Computed values

Q: What does r2SCAN+rVV10 give for CuNbO2(CO3) (#56)?
A: The unit cell volume is 734.1 Å³, the number of atoms in the cell is 64 and the volume per atom is 11.47 Å³.

Q: What does r2SCAN+U give for Mn2ScOsO6 (R3)?
A: The unit cell volume (hexagonal axes, 30 atoms) is 339.9 Å³.